Simulation summary

hafnium silicon selenide (P4/nmm), (100) biaxial strain, ε = +2% / r2SCAN / mean in-plane stress σ∥ (positive = tensile) 3.308 GPa
GaAlBi2 (Pmm2), (001) biaxial strain, ε = +3% / PBEsol / mean in-plane stress σ∥ (positive = tensile) 1.672 GPa